DFT results

Crystal, Space group, Theory, Result
triclinic Li6Rh2O7, P-1, DFT-r2SCAN, magnetisation 0.17 T
tetragonal ZrTiFe2, P4/mmm, DFT-r2SCAN, magnetisation 0.28 T; spin polarisation at Fermi level -32 %
tetragonal Sc3AgN, P4/mbm, DFT-r2SCAN, magnetisation 0.14 T; spin polarisation at Fermi level -62 %
Pb8MnSi6O21, R-3c, r2SCAN+U, magnetisation 0.11 T
tetragonal Mn2Co2RhPtAl2, P-4m2, DFT-r2SCAN, magnetisation 1.05 T; spin polarisation at Fermi level 42 %